Q: What does r²SCAN+rVV10 give for Cs3SmEr2S6 (C2/m, no. 12) (remark: 4f levels left out)?
A: The energy above the hull (EAH) is 5 meV/atom and the calculated density is 5.21 g/cm3.

Q: What does r²SCAN+U give for Ca2U2O7 (P-1, no. 2)?
A: The energy above the hull (EAH) is 0.0 meV/atom and the calculated density is 6.90 g/cm3.